{"formula": "tachyhydrite (CaMg2Cl6·12H2O)", "xc": "r2SCAN+rVV10", "EFG Vzz (Ca) [×10²¹ V/m²]": -0.24, "Ca quadrupolar asymmetry parameter ηQ": 0.00, "magnitude of CQ(Ca) [MHz]": 0.237, "highest NQR transition frequency for Ca [MHz]": 0.051, "EFG Vzz (Mg) [×10²¹ V/m²]": -0.102, "Mg quadrupolar asymmetry parameter ηQ": 0.00}